Calculated properties

compound	space group	theory	result
Y2S2Te	P-3m1	LDA	unit cell volume 125.0 Å³; number of atoms in the cell 5
CsNa2AgO2	I4/mmm	MS0	unit cell volume 229.9 Å³; number of formula units Z 2
AgAu5Pd6	P2/m	EAM (force field)	unit cell volume (Z = 1) 189.5 Å³
Ag4BaAs2	R-3m	r²SCAN	unit cell volume (hexagonal axes) 465.8 Å³; number of formula units Z 3